Cs2AgIrCl6 [#164]
functional: DFT-HSE06
unit cell volume: 317.4 Å³
number of atoms in the cell: 10
volume per atom: 31.74 Å³

Sr2AgAuCo2Si4 [#21]
functional: DFT-PBEsol
unit cell volume (Z = 2): 351.4 Å³

In4AsN3 [P-43m]
functional: GFN1-xTB (tight binding)
unit cell volume: 155.5 Å³
number of atoms in the cell: 8
volume per atom: 19.43 Å³

Sc8Pt4Cu2ZnCd [#10]
functional: DFT-HSE06
unit cell volume: 290.0 Å³
number of formula units Z: 1